## LaAl3Te6 in I422
r²SCAN+rVV10 results
magnetic moment: 0.00 μB per formula unit

## rhombohedral La₂TeF₄ in R3̄m, #166
r²SCAN+rVV10 results
magnetic moment: 0.00 μB per formula unit

## orthorhombic Eu₂CoC₄ in Ibam, #72
PBE+U results
remark: another spin order may be lower
magnetic moment: 13.84 μB per formula unit

## NaPaO3 in Pnma
DFT-r2SCAN results
magnetic moment: 0.00 μB per formula unit